When tetragonal HfCuGe2 (#129) is calculated with PBEsol with spin–orbit coupling, the superconducting temperature at other mu star (0.10) is 0.93 K and the superconducting temperature at other mu star (0.16) is 0.15 K.

When Rb2LiNbS4 (P-1) is calculated with HSE, the theoretical least direct gap is 3.30 eV and the theoretical band gap with spin-orbit coupling is 3.25 eV.

When cubic ordered Zr0.5Ti0.5Co (#225) is calculated with r²SCAN, the shear modulus is 69 GPa and the Young's modulus is 179 GPa.

We ran r2SCAN+rVV10 shifted to the HSE06 gap on triclinic C14H17BrCl2N2S (#2) and found that its onset of direct absorption at 1 per μm is 4.60 eV, its theoretical onset above band gap is 0.02 eV, its onset of direct absorption at 10 per μm is 4.74 eV, its direct absorption at 589 nm is 0.00 per μm and its efficiency of an ideal solar cell 0.5 μm thick by direct absorption is 0.0 %.

We ran r2SCAN+rVV10 on a substitutionally disordered alloy of Cu2GeTe2.267S0.733 (#44) and found that its mixing energy is 28.7 meV/atom, its interaction parameter is 0.310 eV per shared site, its density is 5.87 g/cm³ and its volume above Vegard's law is 0.0 %.

When cubic Ga8PbAs6Te (#216) is calculated with r²SCAN, the shear modulus is 36 GPa and the Young's modulus is 90 GPa.

When orthorhombic Fe8RhS8 (#69) is calculated with r²SCAN, the shear modulus is 36.1 GPa, the Young's modulus is 94.1 GPa, the Poisson ratio is 0.30, the density is 4.77 g/cm³, the hydrostatic bulk modulus is 79.6 GPa and the universal anisotropy index is 0.33.

We ran r²SCAN on triclinic Sr4Nb2O9 (#1) and found that its hole mass (at 2° from [110]) is 8.4 m_e and its hole mass (at 2° from [1−10]) is 18 m_e.

When tetragonal NiPd5Cd2 (#139) is calculated with MVS, the density of states within about 0.2 eV of the Fermi level is 0.883 states/eV per atom, the spin polarisation near the Fermi level is -51.74 % and the largest spin moment on one atom is 0.841 μB.

When H_{i} in cubic In3(PO4)2 (#220) is calculated with r2SCAN with HSE06 band edges, the transition level above valence band (+1/-1) is 3.38 eV and the transition level below conduction band (+1/-1) is 1.10 eV.

When the (201) face of tetragonal Dy2Pd2In (#127) (Pd termination above Dy) is calculated with r²SCAN, the surface energy is 1.14 J/m².

We ran r²SCAN on tetragonal Ti3CuZn2 (#123) and found that its mean Bader basin volume (Ti) is 11.9 Å³, its mean Bader basin volume (Cu) is 17.5 Å³ and its mean Bader basin volume (Zn) is 18.4 Å³.